Calculated properties

Au2Ge3 (P6_3/mmc) | DFT (r2SCAN) | volume: 20.0 Å³/atom
CsSnSe3 (P-1), Se vacancy, site 2i at 0.19 0.62 0.61 | r²SCAN+rVV10 with HSE06 band edges (remark: further charges may be stable; From another starting structure this defect rearranged the whole cell, so a lower form exists, its energies are upper limits, and its levels may be wrong) | unpaired electrons (charge +2): 0.00 | unpaired electrons (charge 0): 0.00 | unpaired electrons (charge -1): 1 | unpaired electrons (charge -2): 0.00
Li2MnSbSe4 (P2/m) | DFT (r2SCAN) | magnetisation: 0.29 T | spin polarisation at Fermi level: 52 %
Ti7Co (Pm-3) | RPA@r²SCAN | energy of formation: 0.10 eV/atom
ZnIn2SiSb4 (I-42m) | HSE06+D3 | net moment: 0.00 μB/atom
La6Zr8F47 (C2) | DFT (r2SCAN) | volume: 15.7 Å³/atom
Ba3Zn2 (P-3m1) | WC | density of states within about 0.2 eV of the Fermi level: 0.923 states/eV per atom
Mg2V2O7 (P-1), oxygen vacancy defect (Va_O), site 2i at 0.32 0.26 0.23 | DD-RSH-CAM (remark: further charges may be stable) | zero phonon line (electron capture at charge +2): 3.78 eV | relaxation energy (electron capture at charge +2): 1.38 eV | mean phonon energy (electron capture at charge +2): 104 meV | lower bound on the Huang Rhys factor (electron capture at charge +2): 13.3 | classical barrier to nonradiative capture (electron capture at charge +2): 1.04 eV | emission peak if radiative (electron capture at charge +2): 2.39 eV